## SrMgPCl (P3m1)
LDA results
conventional cell volume: 101.0 Å³
number of formula units Z: 1

## GaSe (gallium(II) selenide) (Pnnm)
rev-vdW-DF2 results
volume of the conventional unit cell (Z = 4): 187.0 Å³
volume per atom: 23.38 Å³

## MgHgS2 (Pmn21)
TPSS results
volume of the unit cell: 182.1 Å³
number of formula units Z: 2
volume per atom: 22.77 Å³

## Y-Co-In compound Y$_2$Co$_2$In (Immm)
MACE-MPA-0 (machine-learned potential) results
unit cell volume (Z = 2): 200.9 Å³

## CaFeIrGe$_2$ (calcium iron iridium germanide) (I$\bar{4}$m2)
PBEsol results
unit-cell volume: 169.0 Å³
number of atoms in the cell: 10

## KV$_5$Se$_8$ (potassium vanadium selenide) (C2/m)
r2SCAN results
unit cell volume: 593.9 Å³
number of formula units Z: 2

## K2SCl6 (Fm-3m)
WC results
conventional cell volume (36 atoms): 908.0 Å³

## ZnSnCl6 (R-3)
r2SCAN results
cell volume V (hexagonal axes): 554.3 Å³
number of formula units Z: 3
volume per atom: 23.10 Å³

## Nb-Ru-Al compound NbRu$_2$Al (Fm$\bar{3}$m)
LDA results
cell volume V: 224.7 Å³
number of formula units Z: 4
volume per atom: 14.04 Å³

## AlVO4 (Imma)
r2SCAN results
conventional cell volume (Z = 4): 228.5 Å³

## Ta$_2$GeSi$_3$ (Amm2)
r2SCAN+rVV10 results
unit cell volume (12 atoms): 178.6 Å³

## La-Ag-Mg-Ga compound LaAgMgGa$_4$ (P4/mmm)
HSE06 results
volume of the unit cell (7 atoms): 150.1 Å³

## NaLiBi2F12 (R-3m)
PBE results
unit cell volume (hexagonal axes, 48 atoms): 902.8 Å³

## In4AlAs5 (R3m)
HSE06 results
unit cell volume (hexagonal axes): 819.7 Å³
number of formula units Z: 3

## MoRe$_2$B (molybdenum rhenium boride) (Cmcm)
r2SCAN results
cell volume V: 200.6 Å³
number of atoms in the cell: 16
volume per atom: 12.54 Å³

## elpasolite Cs$_2$KScCl$_6$ (Fm$\bar{3}$m)
TPSS results
unit cell volume (Z = 4): 1370 Å³